DFT results

## NiIn2O4 (No. 74), (110)-oriented surface
r2SCAN results
remark: may be polar
surface formation energy: 1.34 J/m^2

## δ-AuSn (No. 194), (10-10)-oriented surface
r2SCAN results
surface formation energy: 0.63 J/m^2

## Nb12SnGe3 (No. 167), (41-50)-oriented surface
r2SCAN results
surface formation energy: 2.07 J/m^2

## L12 TaRh3, (111)-oriented surface
PBEsol results
surface formation energy: 2.76 J/m^2

## Sn4P3 (No. 166), (0001)-oriented surface
r2SCAN results
surface formation energy: 0.33 J/m^2

## Fe2Ni (No. 62), (001)-oriented surface, t_film = 11.3 Å
PBEsol results
surface formation energy: 2.72 J/m^2

## Zn2SiO4 (I-42d), (101) surface
r²SCAN+rVV10 results
surface formation energy: 1.32 J/m^2

## LaSbS (No. 129), (101)-oriented surface
r²SCAN+rVV10 results
surface formation energy: 0.79 J/m^2

## RbLu7Ga6Si2O24 (No. 5), (021)-oriented surface
r2SCAN results
remark: perhaps lowered by a distortion
surface formation energy: 1.07 J/m^2

## In2SiTe (No. 122), (101)-oriented surface
r2SCAN results
remark: may be polar
surface formation energy: 0.63 J/m^2

## MnGe3O8 (No. 71), (013)-oriented surface
r2SCAN results
surface formation energy: 1.45 J/m^2

## Ag15MgCd8AlGe7Se32 (No. 1), (10-1)-oriented surface
r2SCAN results
surface formation energy: 0.33 J/m^2

## Pt5HgP (No. 123), (113)-oriented surface
r2SCAN results
remark: perhaps lowered by a distortion
surface formation energy: 1.37 J/m^2

## WPtNi2 (I-4m2), (100) surface, 5.5 Å film
r2SCAN results
surface formation energy: 2.92 J/m^2

## Fe13Ga3 (No. 221), (210)-oriented surface
r2SCAN results
surface formation energy: 2.21 J/m^2

## příbramite (CuSbSe2) (No. 62), (100)-oriented surface, terminated by 2 Se, with Sb beneath
r²SCAN+rVV10 results
surface formation energy: 0.53 J/m^2